We ran PBE+D3(BJ) on CuGaPCl [Pmm2] and found that its volume of the unit cell (Z = 1) is 81.99 Å³.
When NbV₃Au₂ [Amm2] is calculated with PET-OMat-S (machine-learned potential), the volume of the unit cell (Z = 2) is 188.1 Å³.
When Ba₅Co₅O₁₄ [P3̄m1] is calculated with r²SCAN, the volume of the unit cell is 326.6 Å³ and the number of atoms in the cell is 24.
When HfSiO4 [C2] is calculated with SevenNet-0 (machine-learned potential), the volume of the unit cell is 560.6 Å³ and the number of formula units Z is 4.
We ran r²SCAN on HfTiCrSi2 [Cmmm] and found that its volume of the unit cell (Z = 4) is 299.9 Å³ and its volume per atom is 14.99 Å³.
When Au2AgIn [P-6m2] is calculated with PET-OMat-S (machine-learned potential), the volume of the unit cell (4 atoms) is 90.44 Å³ and the volume per atom is 22.61 Å³.
We ran SevenNet-0 (machine-learned potential) on BaTl₂Se₂O₈ [R3̄m] and found that its volume of the unit cell (hexagonal axes) is 721.1 Å³ and its number of formula units Z is 3.
When RePdAgIn [F4̄3m] is calculated with GGA-PBEsol, the volume of the unit cell is 264.6 Å³ and the number of formula units Z is 4.
We ran r²SCAN on calcium metatantalate (CaTa₂O₆) [C2/m] and found that its volume of the unit cell is 247.6 Å³, its number of formula units Z is 2 and its volume per atom is 13.76 Å³.
We ran r²SCAN+rVV10 on ZrSe2Cl2 [C2/m] and found that its volume of the unit cell (Z = 4) is 496.8 Å³.
When chromium(III) nitride (CrN) [I4/mmm] is calculated with r²SCAN, the volume of the unit cell (4 atoms) is 35.99 Å³ and the volume per atom is 8.998 Å³.
When Ga₆Te₅Se [Cm] is calculated with r²SCAN+D4, the volume of the unit cell (Z = 2) is 712.6 Å³.
When YAlIn₂N₄ [R3̄m] is calculated with PW91, the volume of the unit cell (hexagonal axes, Z = 3) is 299.8 Å³.
When Hf₂TeSH₂Br₂ [Pm] is calculated with r²SCAN+D3(BJ), the volume of the unit cell is 156.1 Å³ and the number of atoms in the cell is 8.
We ran r²SCAN+rVV10 on Pb₃AtBr₅ [C2/m] and found that its volume of the unit cell is 1409 Å³ and its number of formula units Z is 4.
When cerium disulfide (CeS₂) [P4/nmm] is calculated with GGA-PBEsol, the volume of the unit cell (Z = 2) is 120.8 Å³.
When Cu₃Cd [Pm3̄m] is calculated with optB88-vdW, the volume of the unit cell (4 atoms) is 56.63 Å³.
We ran GGA-PBEsol on ZrSi₅N₈ [F4̄3m] and found that its volume of the unit cell is 514.4 Å³ and its number of formula units Z is 4.
We ran r²SCAN on LuHfTaO6 [P-6] and found that its volume of the unit cell (Z = 1) is 87.75 Å³.
When Ca₃Ni₂Ga₉ [Immm] is calculated with r²SCAN, the volume of the unit cell (28 atoms) is 494.5 Å³.
We ran GGA-PBE on rubidium hexafluoroantimonate (RbSbF₆) [R3̄] and found that its volume of the unit cell (hexagonal axes, 24 atoms) is 414.8 Å³ and its volume per atom is 17.28 Å³.
We ran r²SCAN on Cu₅Au₄Ga [P1̄] and found that its volume of the unit cell (10 atoms) is 143.2 Å³.
We ran r²SCAN on ordered MgS₀.₈Se₀.₂ [Cm] and found that its volume of the unit cell is 465.1 Å³ and its number of atoms in the cell is 20.
When W₂RuAg [P4/mmm] is calculated with r²SCAN, the volume of the unit cell is 61.30 Å³, the number of formula units Z is 1 and the volume per atom is 15.32 Å³.
We ran PET-MAD-S 1.6 (machine-learned potential) on sodium metaniobate (NaNbO₃) [R3m] and found that its volume of the unit cell (hexagonal axes, Z = 3) is 186.6 Å³.
We ran GGA-PBE on ScNbSn2 [Pmn21] and found that its volume of the unit cell (8 atoms) is 176.3 Å³ and its volume per atom is 22.04 Å³.
When BaSr₂Te₃ [P3̄m1] is calculated with GGA-PBEsol, the volume of the unit cell (Z = 1) is 228.1 Å³.
When Cd₂Hg₂Te₃S [P1] is calculated with r²SCAN, the volume of the unit cell is 262.1 Å³ and the number of formula units Z is 1.
We ran r²SCAN on HfTiO4 [Pnc2] and found that its volume of the unit cell (12 atoms) is 135.1 Å³.
We ran r²SCAN on TaCr₃Al₂C₂ [P3m1] and found that its volume of the unit cell is 97.28 Å³ and its number of atoms in the cell is 8.
We ran HSE on Ti₂W₁₀Al₃Cu [Fmm2] and found that its volume of the unit cell (64 atoms) is 973.4 Å³.
We ran PET-OMat-S (machine-learned potential) on TiTaAlC [P3̄m1] and found that its volume of the unit cell (8 atoms) is 114.3 Å³.